Computed values

| Crystal | Space group | Case | Theory | Remark | Result |
|---|---|---|---|---|---|
| ZnIn2Te2Se2 | C2 | temp. 600 K | r2SCAN+rVV10 | - | frequency below which phonons contribute 50% of κL 30 1/cm; frequency below which phonons contribute 90% of κL 61 1/cm |
| CaCTeO5 | Pbca | - | DFT-r2SCAN | - | total magnetic moment per atom 0.00 μB per atom |
| ScAs3S6 | P21/m | - | r2SCAN with spin–orbit coupling | - | energy separation of the spin-split valence bands 0.00 meV; valence-band spin-splitting coefficient α 0.00 eV Å; conduction-electron spin splitting 0.00 meV; CB spin-splitting coefficient α 0.00 eV Å |
| ErTaRu2 | Fm-3m | (210) surface | DFT-r2SCAN | - | surface energy σ 2.32 J/m^2 |
| BaSrGe2Se4 | P2/m | keeping the BaSrSn2Se4 lattice | TASK | - | conduction-band effective mass 0.30 mₑ |
| Ni7PtSn8 | P-3m1 | -1.5% uniaxial deformation along [1-100] | DFT-HSE06 | - | average volume per atom 17.3 Å^3/atom |
| Sc3ZrSb4 | Cmmm | - | r2SCAN+rVV10 | - | average volume per atom 24.9 Å^3/atom |
| Ti4Cu2O | Fd-3m | - | DFT-r2SCAN | - | formation energy per atom -0.97 eV per atom |
| SnP3O9 | P312 | - | DFT-r2SCAN | - | main Raman peak position 1356 1/cm; percentage of the total Raman spectral area in the strongest line 17; Raman efficiency (strongest line) 59 ×10⁻⁹ per cm per sr; Raman efficiency (total) 340 ×10⁻⁹ per cm per sr; mean ε∞ 2.41 |
| Nb2Pd9Bi | P4/mmm | - | DFT-r2SCAN | - | reflection dip wavelength λ_dip 480 nm; R_min at the reflectivity dip 57 % |
| HgCl2 | Pnma | - | r2SCAN+rVV10 | - | conduction-band effective mass 0.56 mₑ |
| HfZrIr2Co2In2 | P-4m2 | -1.6% equibiaxial strain in (001) | DFT-PBEsol | doubtful | elastic strain energy 5.324 meV/atom |